Simulation summary

r²SCAN+rVV10 run on film of Bi (0001) on CdF2 (110) (fluorite structure) finished: interfacial spacing d = 2.47 Å
r²SCAN+rVV10 run on film of Ti (0001) on YB6 (111) (calcium hexaboride structure) finished: interfacial spacing d = 1.59 Å